Simulation summary

We ran PBE0 on cubic LaPdBi (#216) and found that its C33 is 136 GPa, its C44 is 33.9 GPa and its C66 is 33.9 GPa.